r2SCAN predicts that NaLuO2 (space group P6_3/mmc) has a conventional cell volume (8 atoms) of 105.8 Å³ and a volume per atom of 13.23 Å³.
r2SCAN gives AlVN2 (space group P6_3/mmc) a cell volume of 66.32 Å³ and a number of atoms in the cell of 8.
r2SCAN predicts that LaAg8Al4 (space group I4/mmm) has a unit cell volume (Z = 2) of 470.1 Å³.
r2SCAN+rVV10 gives TlPb2PuBr8 (space group P2/m) a conventional cell volume (12 atoms) of 440.6 Å³.
PBEsol gives ZrGe (space group Cmcm) a unit cell volume of 149.8 Å³, a number of formula units Z of 4 and a volume per atom of 18.73 Å³.
r2SCAN+rVV10 gives Hg5In2Te8 (space group I-4m2) a cell volume V of 1042 Å³ and a number of atoms in the cell of 30.
PBE+D3(BJ) predicts that InVP2Br2 (space group P-6m2) has a unit cell volume (6 atoms) of 137.0 Å³ and a volume per atom of 22.83 Å³.
HSE06 gives Ba4GeP (space group P4/mmm) a unit-cell volume (Z = 1) of 242.5 Å³.
PBEsol predicts that ScInO3 (space group P2/m) has a unit-cell volume (10 atoms) of 198.4 Å³ and a volume per atom of 19.84 Å³.
HSE06 predicts that Cu3Ge (space group Pm-3m) has a volume of the conventional unit cell (Z = 1) of 51.17 Å³.
HSE06 gives Hf2PbAs3 (space group P-4m2) a cell volume V of 124.4 Å³, a number of formula units Z of 1 and a volume per atom of 20.74 Å³.
revPBE gives tetragonal PdO a cell volume V (4 atoms) of 53.37 Å³ and a volume per atom of 13.34 Å³.
PBE predicts that La3InC (space group Pm-3m) has a unit cell volume (Z = 1) of 146.1 Å³ and a volume per atom of 29.22 Å³.
r2SCAN+rVV10 gives TlPbSeCl (space group R3m) a volume of the unit cell (hexagonal axes) of 368.2 Å³, a number of formula units Z of 3 and a volume per atom of 30.68 Å³.
rVV10 predicts that RaGa2H6 (space group R3m) has a conventional cell volume (hexagonal axes, Z = 3) of 453.3 Å³.
HSE06 gives Sr4Cd2Bi3Sb (space group Cm) a cell volume (Z = 2) of 704.4 Å³.
r2SCAN gives La12GaSn2VO24 (space group R-3) a volume of the conventional unit cell (hexagonal axes) of 2032 Å³ and a number of formula units Z of 3.
r2SCAN predicts that Ti4PbSb (space group P-6m2) has a conventional cell volume (Z = 1) of 111.4 Å³.
optPBE-vdW predicts that AgAlTe2 (space group P-4m2) has a volume of the unit cell (Z = 1) of 127.2 Å³.
TPSS gives RhAl3 (space group Pm-3n) a unit-cell volume (Z = 2) of 116.8 Å³ and a volume per atom of 14.60 Å³.
PBEsol predicts that Ti3Al (space group P63/mmc) has a cell volume of 129.0 Å³ and a number of formula units Z of 2.
rev-vdW-DF2 predicts that Hf2SnSe3Te3 (space group P3m1) has a volume of the unit cell of 255.4 Å³, a number of atoms in the cell of 9 and a volume per atom of 28.38 Å³.
r2SCAN predicts that Sr4Zr3N5 (space group R-3m) has a volume of the unit cell (hexagonal axes, 36 atoms) of 654.8 Å³ and a volume per atom of 18.19 Å³.
GFN1-xTB (tight binding) predicts that WMoS4 (space group Pmma) has a unit cell volume (12 atoms) of 207.9 Å³ and a volume per atom of 17.32 Å³.
PBEsol predicts that Fe2PtCo (space group Pmmm) has a unit cell volume of 48.67 Å³, a number of atoms in the cell of 4 and a volume per atom of 12.17 Å³.
r2SCAN+D3(BJ)-ATM+SOC gives C12H6S6 (space group C2/c) a cell volume (Z = 4) of 1333 Å³.
HISS+SOC gives WPt2Cu (space group Pmmm) a cell volume of 56.93 Å³ and a number of formula units Z of 1.
r2SCAN+D3 gives SrAl2O4 (space group P21) a unit cell volume (28 atoms) of 378.6 Å³.
PBEsol gives Zr5Al3 (space group I4/mcm) a unit cell volume (Z = 4) of 641.5 Å³ and a volume per atom of 20.05 Å³.
LDA predicts that Hg2Mg2Se3Te (space group P-4m2) has a unit cell volume of 222.4 Å³ and a number of formula units Z of 1.
r2SCAN predicts that Al3NPAs (space group P3m1) has a unit cell volume of 211.2 Å³, a number of atoms in the cell of 12 and a volume per atom of 17.60 Å³.
r2SCAN gives Ca2ThMoO4(PO4)2 (space group I41/amd) a volume of the conventional unit cell of 959.8 Å³ and a number of atoms in the cell of 72.